Computed values

Sc₂SiBSe (space group R3m, rhombohedral), (01-18) facet by GGA-PBEsol -> surface energy σ 1.2 J/m²
La₂Mg₂Sb₂N (space group I4/mmm, tetragonal) by r²SCAN (remark: metallic, and in good metals electrons carry most of the heat) -> κe at room temperature (Wiedemann–Franz, PBEsol) 30 W/(m·K), bulk modulus divided by modulus of rigidity 1.56, longitudinal sound velocity 4.53 km/s, transverse acoustic velocity 2.66 km/s, average elastic wave velocity vm 2.95 km/s, Debye temperature (ΘD) 304 K, minimum lattice contribution to the thermal conductivity 0.66 W/(m·K)